compound & symmetry & case & functional & remark & result \\
\hline
monoclinic Ag$_{2}$GeTe$_{3}$ & Cc & hole transport & HSE06+SOC & - & Seebeck coefficient at 600 K and a carrier concentration of 1e+18 cm⁻³ 115 μV K⁻¹; Seebeck coefficient at 600 K and a carrier concentration of 1e+19 cm⁻³ 328 μV K⁻¹; Seebeck coefficient at 600 K and a carrier concentration of 1e+20 cm⁻³ 172 μV K⁻¹; Seebeck coefficient at 600 K and a carrier concentration of 1e+21 cm⁻³ 61 μV K⁻¹ \\
triclinic Sc$_{2}$SiO$_{4}$(CO$_{3}$) & P$\bar{1}$ & n-type carriers & HSE06+SOC & - & Seebeck coefficient at 600 K and a carrier concentration of 1e+18 cm⁻³ -766 μV K⁻¹; Seebeck coefficient at 600 K and a carrier concentration of 1e+19 cm⁻³ -568 μV K⁻¹; Seebeck coefficient at 600 K and a carrier concentration of 1e+20 cm⁻³ -370 μV K⁻¹; Seebeck coefficient at 600 K and a carrier concentration of 1e+21 cm⁻³ -169 μV K⁻¹ \\
orthorhombic indium oxide hydroxide (InO(OH)) & Pmn2$_{1}$ & n-type carriers & r²SCAN+SOC & - & Seebeck coefficient at 600 K and a carrier concentration of 1e+18 cm⁻³ -413 μV K⁻¹; Seebeck coefficient at 600 K and a carrier concentration of 1e+19 cm⁻³ -222 μV K⁻¹; Seebeck coefficient at 600 K and a carrier concentration of 1e+20 cm⁻³ -75 μV K⁻¹ \\
triclinic C$_{20}$H$_{12}$FeN$_{8}$Pd & P$\bar{1}$ & hole transport & r²SCAN+SOC & - & Seebeck coefficient at 600 K and a carrier concentration of 1e+18 cm⁻³ 754 μV K⁻¹; Seebeck coefficient at 600 K and a carrier concentration of 1e+19 cm⁻³ 556 μV K⁻¹; Seebeck coefficient at 600 K and a carrier concentration of 1e+20 cm⁻³ 359 μV K⁻¹; Seebeck coefficient at 600 K and a carrier concentration of 1e+21 cm⁻³ 169 μV K⁻¹ \\
rhombohedral potassium hexafluoroaurate(V) (KAuF$_{6}$) & R$\bar{3}$m & n-type carriers & r²SCAN+SOC & - & Seebeck coefficient at 600 K and a carrier concentration of 1e+18 cm⁻³ -859 μV K⁻¹; Seebeck coefficient at 600 K and a carrier concentration of 1e+19 cm⁻³ -661 μV K⁻¹; Seebeck coefficient at 600 K and a carrier concentration of 1e+20 cm⁻³ -462 μV K⁻¹; Seebeck coefficient at 600 K and a carrier concentration of 1e+21 cm⁻³ -263 μV K⁻¹ \\
tetragonal LiBeP & P4/nmm & n-type carriers & r²SCAN+SOC & - & Seebeck coefficient at 600 K and a carrier concentration of 1e+18 cm⁻³ -478 μV K⁻¹; Seebeck coefficient at 600 K and a carrier concentration of 1e+19 cm⁻³ -284 μV K⁻¹; Seebeck coefficient at 600 K and a carrier concentration of 1e+20 cm⁻³ -123 μV K⁻¹; Seebeck coefficient at 600 K and a carrier concentration of 1e+21 cm⁻³ -104 μV K⁻¹ \\
monoclinic ZrTeO$_{5}$ & C2/c & n-type carriers & HSE06+SOC & - & Seebeck coefficient at 600 K and a carrier concentration of 1e+18 cm⁻³ -514 μV K⁻¹; Seebeck coefficient at 600 K and a carrier concentration of 1e+19 cm⁻³ -318 μV K⁻¹; Seebeck coefficient at 600 K and a carrier concentration of 1e+20 cm⁻³ -140 μV K⁻¹ \\
rhombohedral Sn$_{3}$As$_{2}$Te$_{2}$S$_{4}$ & R$\bar{3}$m & hole transport & r²SCAN+SOC & The undoped crystal's own electrons and holes change the coefficient by 10 μV/K or more up to 10¹⁸ per cm³ at 300 K, up to 10¹⁹ at 600 K and up to 10²⁰ at 900 K, and the second set's often at heavier doping and lower temperature too. Those values hang on the gap, and on giving electrons and holes the same relaxation time. r2SCAN usually makes a gap too narrow. HSE06 gives these bands a gap of 0.18 eV & Seebeck coefficient at 600 K and a carrier concentration of 1e+18 cm⁻³ 108 μV K⁻¹; Seebeck coefficient at 600 K and a carrier concentration of 1e+19 cm⁻³ 180 μV K⁻¹; Seebeck coefficient at 600 K and a carrier concentration of 1e+20 cm⁻³ 199 μV K⁻¹ \\
GeSi7O16 & P3121 & holes & HSE06+SOC & The holes are so heavy that they may hop rather than move in bands, which the calculation assumes & Seebeck coefficient at 600 K and a carrier concentration of 1e+18 cm⁻³ 841 μV K⁻¹; Seebeck coefficient at 600 K and a carrier concentration of 1e+19 cm⁻³ 642 μV K⁻¹; Seebeck coefficient at 600 K and a carrier concentration of 1e+20 cm⁻³ 444 μV K⁻¹; Seebeck coefficient at 600 K and a carrier concentration of 1e+21 cm⁻³ 251 μV K⁻¹ \\
trigonal Sr$_{3}$Te$_{2}$S & P$\bar{3}$m1 & n-type carriers & HSE06+SOC & - & Seebeck coefficient at 600 K and a carrier concentration of 1e+18 cm⁻³ -574 μV K⁻¹; Seebeck coefficient at 600 K and a carrier concentration of 1e+19 cm⁻³ -377 μV K⁻¹; Seebeck coefficient at 600 K and a carrier concentration of 1e+20 cm⁻³ -189 μV K⁻¹; Seebeck coefficient at 600 K and a carrier concentration of 1e+21 cm⁻³ -56 μV K⁻¹ \\
cubic KMgBO$_{3}$ & P2$_{1}$3 & n-type carriers & r²SCAN+SOC & - & Seebeck coefficient at 600 K and a carrier concentration of 1e+18 cm⁻³ -504 μV K⁻¹; Seebeck coefficient at 600 K and a carrier concentration of 1e+19 cm⁻³ -308 μV K⁻¹; Seebeck coefficient at 600 K and a carrier concentration of 1e+20 cm⁻³ -132 μV K⁻¹ \\
rock-salt potassium fluoride & - & hole transport & r²SCAN+SOC & The holes are so heavy that they may hop rather than move in bands, which the calculation assumes & Seebeck coefficient at 600 K and a carrier concentration of 1e+18 cm⁻³ 972 μV K⁻¹; Seebeck coefficient at 600 K and a carrier concentration of 1e+19 cm⁻³ 774 μV K⁻¹; Seebeck coefficient at 600 K and a carrier concentration of 1e+20 cm⁻³ 576 μV K⁻¹; Seebeck coefficient at 600 K and a carrier concentration of 1e+21 cm⁻³ 378 μV K⁻¹ \\
tetragonal silver tantalate & - & hole transport & HSE06+SOC & - & Seebeck coefficient at 600 K and a carrier concentration of 1e+18 cm⁻³ 758 μV K⁻¹; Seebeck coefficient at 600 K and a carrier concentration of 1e+19 cm⁻³ 560 μV K⁻¹; Seebeck coefficient at 600 K and a carrier concentration of 1e+20 cm⁻³ 369 μV K⁻¹; Seebeck coefficient at 600 K and a carrier concentration of 1e+21 cm⁻³ 214 μV K⁻¹ \\
Bi3ScO6 & R-3 & electrons & r²SCAN+SOC & - & Seebeck coefficient at 600 K and a carrier concentration of 1e+18 cm⁻³ -683 μV K⁻¹; Seebeck coefficient at 600 K and a carrier concentration of 1e+19 cm⁻³ -485 μV K⁻¹; Seebeck coefficient at 600 K and a carrier concentration of 1e+20 cm⁻³ -289 μV K⁻¹; Seebeck coefficient at 600 K and a carrier concentration of 1e+21 cm⁻³ -111 μV K⁻¹ \\
Li5TaO5 & C2/m & electrons & r²SCAN+SOC & - & Seebeck coefficient at 600 K and a carrier concentration of 1e+18 cm⁻³ -731 μV K⁻¹; Seebeck coefficient at 600 K and a carrier concentration of 1e+19 cm⁻³ -533 μV K⁻¹; Seebeck coefficient at 600 K and a carrier concentration of 1e+20 cm⁻³ -335 μV K⁻¹; Seebeck coefficient at 600 K and a carrier concentration of 1e+21 cm⁻³ -143 μV K⁻¹ \\
Y$_{2}$Si$_{3}$O$_{3}$N$_{4}$ melilite & - & hole transport & r²SCAN+SOC & - & Seebeck coefficient at 600 K and a carrier concentration of 1e+18 cm⁻³ 668 μV K⁻¹; Seebeck coefficient at 600 K and a carrier concentration of 1e+19 cm⁻³ 470 μV K⁻¹; Seebeck coefficient at 600 K and a carrier concentration of 1e+20 cm⁻³ 276 μV K⁻¹; Seebeck coefficient at 600 K and a carrier concentration of 1e+21 cm⁻³ 107 μV K⁻¹ \\